Simulation summary

r2SCAN+U predicts that CuMnVO5 (copper manganese vanadium oxide) (C2/c, no. 15) has a total spin moment of 0.00 μB/formula unit. r2SCAN meta-GGA predicts that intermetallic TcAu2Tl5 (P4/nmm, no. 129) has a total spin moment of 0.00 μB/formula unit. optB88-vdW predicts that Nb4V4Ru4Al3Ga (P-43m, no. 215) (remark: another spin order may be lower) has a total spin moment of 11.34 μB/formula unit. GGA-PBEsol gives La2ScFeO6 (R-3) (remark: other calculations of this phase find no net moment) a total spin moment of 1.0 μB/formula unit. r2SCAN meta-GGA predicts that pyrochlore Nd2Tc2O7 (remark: 4f moments left out) has a total spin moment of 0.00 μB/formula unit. r2SCAN+rVV10 gives Mg2Al2Po5 (P-3m1, no. 164) a total spin moment of 0.00 μB/formula unit. HSEsol predicts that Cs4LiSn8TeI3Cl16 (P1, no. 1) has a total spin moment of 0.00 μB/formula unit. r2SCAN meta-GGA gives intermetallic NbCu4 (C2/m, no. 12) a total spin moment of 0.00 μB/formula unit.